Calculated properties

1. N2NiPb2 (space group Fmmm): r²SCAN+rVV10 E_form 0.55 eV atom⁻¹
2. MgMo2Pt3 (space group P4/mmm): SevenNet-l3i5 (machine-learned potential) G_Hill 67.00 GPa, isotropic Young's modulus in the Voigt–Reuss–Hill (VRH) scheme 180.4 GPa, elastic stiffness c11 312.5 GPa, elastic stiffness c12 113.7 GPa, elastic stiffness c13 151.4 GPa, elastic stiffness c33 298.6 GPa
3. cryolite-type Cl6Na3Sc: r²SCAN hole effective mass at 6° from the normal to the ab plane 4.6 m0, hole effective mass along b 13 m0, valence-band hole effective mass at an angle of 6° to a 14 m0
4. Pd7Te3 (space group C2/m): r²SCAN real permittivity ε′ at 633 nm -5.4, imaginary permittivity ε″ at 633 nm 19
5. H10Mg3Rb4 (space group Cmce): r²SCAN with HSE06 band edges p-type doping limit above the VBM 2.02 eV, EC − EF at the n-type dopability limit 0.39 eV
6. SbSe3Y (space group P2_1/m): r²SCAN+rVV10 magnetization M 0.00 μB/atom
7. CoSi2Y4 (space group C2/m): r²SCAN average volume per atom 23.4 Å3/atom
8. Ge2K2Mg2O7 (space group P-31m): r²SCAN principal component of the electric field gradient at the potassium site -4.68 ×10²¹ V/m², EFG asymmetry parameter η at the K site 0.00, K quadrupolar coupling magnitude 6.83 MHz, frequency of the uppermost K NQR line 3.41 MHz, principal component of the electric field gradient at the magnesium site 0.09 ×10²¹ V/m², EFG asymmetry parameter η at the Mg site 0.00
9. BaSr3 (space group Pmmm): r²SCAN Pugh ratio (K/G) 2.10, longitudinal wave velocity 2.52 km s⁻¹, vt 1.36 km s⁻¹, vm 1.51 km s⁻¹, TD 116 K, minimal lattice thermal conductivity (k_min) 0.19 W m⁻¹ K⁻¹
10. La4Sc (space group R-3m): r²SCAN ωp 2.41 eV, r.m.s. Fermi speed 2.72 ×10⁵ m/s, λ × ρ0 25.2 ×10⁻¹⁶ Ω m², minimum plasma frequency 2.01 eV, largest principal plasma frequency 2.59 eV, figure of merit ρλ along the optimal transport axis 22.3 ×10⁻¹⁶ Ω m²
11. Ag2Bi2O4Se2Zr (space group I4/mmm), -0.75% biaxial strain in the (001) plane: r²SCAN (remark: doubtful) extinction coefficient κ (λ = 589 nm) 0.887
12. Nb3Ba on amorphous ZrO2: r²SCAN (remark: a learned potential made the glass) vacuum WF of the gate electrode with the dielectric removed 2.49 eV, rigid work of separation 2.56 J m⁻²
13. LN-type O3TiZn, holes in the valence band: r²SCAN + spin-orbit coupling S at carrier concentration 1e+18 cm⁻³ and T = 600 K 802 μV/K, S at carrier concentration 1e+19 cm⁻³ and T = 600 K 604 μV/K, S at carrier concentration 1e+20 cm⁻³ and T = 600 K 407 μV/K, S at carrier concentration 1e+21 cm⁻³ and T = 600 K 223 μV/K
14. FeIn4 (space group Im-3m): optB86b-vdW bulk modulus K 64 GPa
15. B12Gd(110) surface (space group Fm-3m), 5 B termination above 5 B: r²SCAN work function Φ 5.38 eV
16. Cl6CoNaY (space group P-31c): r²SCAN+U+rVV10 principal component of the electric field gradient at the cobalt site 8.17 ×10²¹ V/m², EFG asymmetry parameter η at the Co site 0.00, Co quadrupolar coupling magnitude 82.9 MHz, frequency of the uppermost Co NQR line 17.8 MHz, principal component of the electric field gradient at the chlorine site -6.58 ×10²¹ V/m², EFG asymmetry parameter η at the Cl site 0.71